Computed values

| formula | symmetry | theory | shortest bond length from F to its first coordination sphere [Å] | longest F bond length in the first coordination shell [Å] |
|---|---|---|---|---|
| Br6 F3 Lu2 Y1 | C2/m, no. 12 | r²SCAN+D3(BJ) | 2.117 | 2.154 |